Computed values

Crystal, Symmetry, Method, Remark, Result
Ga5P3As2, R3m, r²SCAN+D3(BJ), -, "volume of the unit cell (hexagonal axes, 30 atoms) 628.1 Å³"
Co7Mn2Se8, I-4m2, r2SCAN, -, volume of the unit cell (Z = 2) 700.7 Å³
Ni15GaSi4, P4/mmm, r2SCAN, -, volume of the unit cell (20 atoms) 210.6 Å³
PdInSn, F-43m, r²SCAN+D3(BJ)-ATM, -, volume of the unit cell (Z = 4) 262.1 Å³
HgCd2S3, I-4m2, PET-OMAD-S (machine-learned potential), -, volume of the unit cell (12 atoms) 299.0 Å³
Ba20O19(O2), I4/m, r2SCAN, -, volume of the unit cell 1725 Å³; number of formula units Z 2
CuGa2AsS2, I-4m2, LDA, -, volume of the unit cell (12 atoms) 232.8 Å³
KAuTe, Pmc21, PBE, -, volume of the unit cell (12 atoms) 418.6 Å³
MnPb2, I4/mcm, LDA, not the ground state, volume of the unit cell 251.6 Å³; number of atoms in the cell 12
NbW2MoSi8, Cmmm, PET-OMat-S (machine-learned potential), -, volume of the unit cell 333.9 Å³; number of formula units Z 2; volume per atom 13.91 Å³
Ca2VN3, C2/c, HSEsol, -, volume of the unit cell 330.9 Å³; number of atoms in the cell 24
TaNb2P3, Cc, PBEsol, -, volume of the unit cell 372.2 Å³; number of formula units Z 4; volume per atom 15.51 Å³